Calculated properties

AgCuCdSiS4 (I-4), H interstitial defect (H_i); r²SCAN with HSE06 band edges; transition level (1+/1−) above Ev 1.43 eV; transition level (1+/1−) below Ec 0.69 eV
TaOI2 (C2/m), Ta vacancy defect (v_Ta); HSE06; acceptor ionization energy (0/1−) 0.76 eV; acceptor level (0/1−) below Ec 0.92 eV; double acceptor level (1−/2−) above Ev 1.21 eV; double acceptor level (1−/2−) below Ec 0.47 eV; triple acceptor level (2−/3−) above Ev 1.24 eV; triple acceptor level (2−/3−) below Ec 0.44 eV
NbS3-I, S vacancy defect (v_S), Wyck. 2i, x/a = 0.38, y/b = 0.38, z/c = 0.19; r²SCAN+rVV10 with HSE06 band edges; donor level (1+/0) above Ev 0.38 eV; donor ionization energy (1+/0) 0.71 eV
3R-AgInO2, N on the O site (N_O); HSE06 (remark: further charges may be stable); acceptor ionization energy (0/1−) 0.84 eV; acceptor level (0/1−) below Ec 0.78 eV
Cs3IO5 (Cmcm), F on O's site, site 8g at 0.19 0.75 0.25; HSE06; donor level (1+/0) above Ev 1.75 eV; donor ionization energy (1+/0) 2.22 eV; acceptor ionization energy (0/1−) 2.38 eV; acceptor level (0/1−) below Ec 1.60 eV
LiNb3O8 (Cmcm), O vacancy defect (v_O), on the 4c site with fractional coordinates (0, 0.92, 0.25); DD-RSH-CAM (remark: further charges may be stable); double donor level (2+/1+) above Ev 4.89 eV; double donor level (2+/1+) below Ec 0.87 eV; donor level (1+/0) above Ev 5.17 eV; donor ionization energy (1+/0) 0.59 eV
La18.18Si18.18O63.64 glass, B on the Si site (B_Si), site-averaged; r2SCAN (remark: the same calculation in HSE06 failed its lab check; a learned potential made the glass); acceptor ionization energy (0/1−) 0.50 eV
orthorhombic ZnGeN2 (Pna21), Ge self-interstitial (Ge_i); HSE06; double donor level (2+/1+) above Ev 2.43 eV; double donor level (2+/1+) below Ec 0.82 eV; donor level (1+/0) above Ev 2.60 eV; donor ionization energy (1+/0) 0.65 eV
Ag2GaBS4 (I-4), Ag vacancy, site 2c at 0 0.5 0.25; r²SCAN with HSE06 band edges; acceptor ionization energy (0/1−) 0.14 eV; acceptor level (0/1−) below Ec 2.68 eV
ordered Ba0.25Sr0.75F2 (Pm-3m), Ba-on-Sr antisite (Ba_Sr); r²SCAN with HSE06 band edges; acceptor ionization energy (0/1−) 8.52 eV; acceptor level (0/1−) below Ec 0.10 eV
Ca(SCN)2 (C2/c), P on the S site (P_S); HSE06; acceptor ionization energy (0/1−) 2.22 eV; acceptor level (0/1−) below Ec 2.38 eV
rhombohedral LaGaO3 (R-3c), O vacancy; r²SCAN with HSE06 band edges; double donor level (2+/1+) above Ev 3.38 eV; double donor level (2+/1+) below Ec 2.09 eV; donor level (1+/0) above Ev 3.44 eV; donor ionization energy (1+/0) 2.03 eV; transition level (0/2−) above Ev 5.01 eV; transition level (0/2−) below Ec 0.46 eV
SbAs3Se6 (P21/m), Sn on the Sb site (Sn_Sb); r²SCAN+rVV10 with HSE06 band edges; acceptor ionization energy (0/1−) 0.00 eV; acceptor level (0/1−) below Ec 0.94 eV
orthorhombic Ca2Si (Pnma), Pr on the Ca site (Pr_Ca), on the 4c site with fractional coordinates (0.15, 0.25, 0.58); r²SCAN with HSE06 band edges (remark: further charges may be stable; 4f levels left out); donor level (1+/0) above Ev 0.70 eV; donor ionization energy (1+/0) 0.01 eV
Th2S5 (Pbcn), Se on S's site, site 8d at 0.1 0.4 0.15; HSE06; transition level (2+/0) above Ev 0.20 eV; transition level (2+/0) below Ec 2.54 eV
Mg2SiSe4 (Pnma), Li on Mg's site, site 4c at 0.23 0.25 0.49; r²SCAN with HSE06 band edges (remark: further charges may be stable); acceptor ionization energy (0/1−) 0.41 eV; acceptor level (0/1−) below Ec 2.65 eV